First-principles data

Task: estimate the r2SCAN+SOC result for Nb$_{4}$CN$_{3}$ (P$\bar{3}$m1, no. 164).
Answer: unit cell volume 86.23 Å³ and number of formula units Z 1

Task: estimate the DFT (r2SCAN) result for Sc2TaN3O (Immm).
Answer: unit cell volume (Z = 2) 176.2 Å³

Task: estimate the PET-OMat-S (machine-learned potential) result for AlBNSb (Pmm2, no. 25).
Answer: volume of the unit cell (4 atoms) 60.18 Å³

Q: What does DFT (r2SCAN) give for anti-K2NiF4-type Ca$_{4}$P$_{2}$O?
A: The cell volume is 304.6 Å³ and the number of formula units Z is 2.

Task: estimate the DFT (r2SCAN) result for Ga$_{2}$AlIn$_{3}$N$_{3}$Sb$_{3}$ (P31m, no. 157).
Answer: unit cell volume 260.1 Å³ and number of atoms in the cell 12

Task: estimate the PBE+D3(BJ) result for Mg$_{5}$S$_{2}$Se$_{2}$Te (I$\bar{4}$m2, no. 119).
Answer: volume of the unit cell (20 atoms) 523.8 Å³ and volume per atom 26.19 Å³

Q: What does DFT (PBE) give for PbCdS2 (I4/mcm)?
A: The conventional cell volume (Z = 4) is 371.3 Å³.

Q: What does DFT (PBEsol) give for BeZnSe$_{2}$ (beryllium zinc selenide) (P3m1, no. 156)?
A: The volume of the conventional unit cell (4 atoms) is 78.56 Å³.

Task: estimate the DFT (r2SCAN) result for Ti$_{8}$GeSi$_{7}$ (Pm, no. 6).
Answer: unit-cell volume 238.1 Å³ and number of formula units Z 1

Task: estimate the r2SCAN+rVV10 result for NdSbOSe$_{2}$ (P4/nmm, no. 129).
Answer: cell volume V 233.5 Å³ and number of formula units Z 2

Task: estimate the DFT (r2SCAN) result for GaCo$_{4}$FeMnSi (P4/mmm, no. 123).
Answer: conventional cell volume 88.88 Å³ and number of atoms in the cell 8

Q: What does WC give for alpha-cristobalite SiO2 (P41212)?
A: The unit cell volume (12 atoms) is 156.4 Å³.

Task: estimate the DFT (r2SCAN) result for NaAgO (sodium silver oxide) (I4/mmm, no. 139).
Answer: unit cell volume (24 atoms) 407.3 Å³

Task: estimate the r2SCAN+D3(BJ) result for CuSnS$_{3}$ (copper tin sulfide) (R$\bar{3}$, no. 148).
Answer: conventional cell volume (hexagonal axes, Z = 6) 621.8 Å³

Task: estimate the r2SCAN+rVV10 result for NaTlZrBr$_{6}$ (sodium thallium zirconium bromide) (P$\bar{3}$1c, no. 163).
Answer: conventional cell volume (Z = 2) 610.2 Å³

Task: estimate the DFT (PBEsol) result for the Mn-Fe-Pt-Ni compound MnFePtNi$_{9}$ (P4mm, no. 99).
Answer: volume of the unit cell 132.6 Å³ and number of formula units Z 1

Task: estimate the DFT (r2SCAN) result for Sc32CuSb31 (Im-3m).
Answer: volume of the unit cell (128 atoms) 3013 Å³

Q: What does DFT (PBE) give for K3BiO4 (I-42m)?
A: The unit cell volume is 383.2 Å³ and the number of formula units Z is 2.

Task: estimate the MACE-MPA-0 (machine-learned potential) result for CuCdScO$_{3}$ (copper cadmium scandium oxide) (P3m1, no. 156).
Answer: cell volume 75.33 Å³ and number of atoms in the cell 6

Task: estimate the DFT (PBEsol) result for Nb$_{2}$TiVO$_{8}$ (niobium titanium vanadium oxide) (Cm, no. 8).
Answer: unit cell volume 300.2 Å³ and number of atoms in the cell 24

Q: What does r2SCAN+rVV10 give for Pb3SnTe4 (P4/mmm)?
A: The volume of the conventional unit cell is 270.1 Å³ and the number of formula units Z is 1.

Q: What does DFT (r2SCAN) give for Ta$_{2}$La$_{3}$O$_{2}$N$_{5}$ (I4/mmm, no. 139)?
A: The volume of the conventional unit cell is 342.0 Å³, the number of formula units Z is 2 and the volume per atom is 14.25 Å³.

Task: estimate the DFT (r2SCAN) result for Ti$_{2}$B$_{3}$ (titanium boride) (Cmcm, no. 63).
Answer: volume of the conventional unit cell (Z = 4) 186.4 Å³

Q: What does DFT (PBEsol) give for ZrHfN$_{2}$ (zirconium hafnium nitride) (P4/mmm, no. 123)?
A: The cell volume V is 46.31 Å³ and the number of formula units Z is 1.

Task: estimate the DFT (PBEsol) result for Zr5SiN8 (R-3m).
Answer: cell volume (hexagonal axes) 527.4 Å³, number of formula units Z 3 and volume per atom 12.56 Å³

Q: What does hybrid DFT (HSE06) give for Pb$_{5}$SSe$_{2}$Te$_{2}$ (R3m, no. 160)?
A: The cell volume (hexagonal axes) is 922.9 Å³, the number of formula units Z is 3 and the volume per atom is 30.76 Å³.

Q: What does DFT (PBEsol) give for MgLaNi$_{2}$Sb$_{2}$ (magnesium lanthanum nickel antimonide) (P$\bar{3}$m1, no. 164)?
A: The volume of the conventional unit cell is 118.0 Å³ and the number of atoms in the cell is 6.

Q: What does PET-MAD-S 1.6 (machine-learned potential) give for aluminium nitride?
A: The unit cell volume is 41.63 Å³ and the number of atoms in the cell is 4.

Task: estimate the PET-OMat-S (machine-learned potential) result for CoTi$_{2}$Si$_{2}$ (cobalt titanium silicide) (P4/mbm, no. 127).
Answer: unit-cell volume 138.4 Å³ and number of atoms in the cell 10

Task: estimate the DFT (r2SCAN) result for Sc$_{8}$O$_{7}$N (Fm$\bar{3}$m, no. 225).
Answer: cell volume V 706.6 Å³ and number of formula units Z 4

Q: What does hybrid DFT (HSE06) give for Pb$_{5}$GeSe$_{3}$S$_{3}$ (P4/mmm, no. 123)?
A: The cell volume is 323.4 Å³, the number of formula units Z is 1 and the volume per atom is 26.95 Å³.

Task: estimate the PBE+U result for AgAlV$_{3}$O$_{8}$ (silver aluminum vanadium oxide) (Cm, no. 8).
Answer: cell volume 286.5 Å³ and number of atoms in the cell 26